Q: What does MACE-MPA-0 (machine-learned potential) give for CoCuAl (P3m1)?
A: The cell volume V (3 atoms) is 36.54 Å³.

Q: What does DFT-PBEsol give for ZrTiSb (I4mm)?
A: The cell volume V (6 atoms) is 118.7 Å³.

Q: What does DFT-PBEsol give for Cu₃TeSe₂ (Imm2)?
A: The cell volume V (Z = 2) is 238.9 Å³.

Q: What does DFT-PBEsol give for TiV2 (I4/mmm)?
A: The cell volume V (Z = 2) is 85.02 Å³.

Q: What does DFT (r2SCAN) give for Gd₂GeO₇C (P1̄)?
A: The cell volume V is 271.3 Å³ and the number of atoms in the cell is 22.

Task: estimate the DFT (r2SCAN) result for AuSbO₄ (C2/c).
Answer: cell volume V (24 atoms) 397.9 Å³

Q: What does PET-MAD-S 1.6 (machine-learned potential) give for HfZr2Ru3 (P-3m1)?
A: The cell volume V (12 atoms) is 208.3 Å³ and the volume per atom is 17.35 Å³.

Task: estimate the DFT (r2SCAN) result for RuPtCu₂O₅ (P1̄).
Answer: cell volume V 203.9 Å³ and number of atoms in the cell 18

Q: What does PET-OMat-S (machine-learned potential) give for AuRb₄I₂Cl (P2/m)?
A: The cell volume V (Z = 1) is 374.2 Å³ and the volume per atom is 46.77 Å³.

Task: estimate the CHGNet 0.3.0 (machine-learned potential) result for TiHfSr₂O₆ (P4/mmm).
Answer: cell volume V (10 atoms) 132.5 Å³

Task: estimate the PET-OMat-S (machine-learned potential) result for Al₂CuAg (P4mm).
Answer: cell volume V (Z = 1) 61.38 Å³ and volume per atom 15.34 Å³

Task: estimate the GFN1-xTB (tight binding) result for GeSi₃ (Pmma).
Answer: cell volume V 179.8 Å³ and number of formula units Z 2

Task: estimate the DFT (r2SCAN) result for Ba2V2Ni2AsP3 (C2).
Answer: cell volume V 398.4 Å³ and number of formula units Z 2

Task: estimate the HSE12+SOC result for CuPdHf (P4/nmm).
Answer: cell volume V 96.86 Å³ and number of formula units Z 2

Task: estimate the DFT (r2SCAN) result for Hg2BrI (I4mm).
Answer: cell volume V 278.8 Å³ and number of formula units Z 2

Task: estimate the DFT-PBEsol result for PbAgPtMn (P4̄3m).
Answer: cell volume V 288.6 Å³ and number of atoms in the cell 16